Computed values

Calculations on CoIr [R-3m] with r²SCAN yield an optical reflectivity R at 450 nm of 66 %, an optical reflectivity R at 550 nm of 73 %, an optical reflectivity R at 633 nm of 73 % and an optical reflectivity R at 650 nm of 74 %. Calculations on Al3 Au2 Hf1 Ni1 Zr2 [No. 38] with r²SCAN yield an optical reflectivity R at 450 nm of 50 %, an optical reflectivity R at 550 nm of 54 %, an optical reflectivity R at 633 nm of 54 % and an optical reflectivity R at 650 nm of 53 %.